Q: What does r2SCAN give for the Ca 2p XPS peak of Ba2CaS3 (No. 71) (reference: calcium, in space group 225)?
A: The core-electron binding energy (CEBE) measured from the VB top is 345.34 eV, the core-level shift (CLS) is -0.86 eV, the initial-state shift is -2.68 eV and the screening contribution to ΔE_B is 1.82 eV.

Task: estimate the HSE06 result for the Hg 4f7/2 XPS peak of wurtz-stannite Cu2HgSiS4.
Answer: core-electron binding energy (CEBE) measured from the VB top 98.59 eV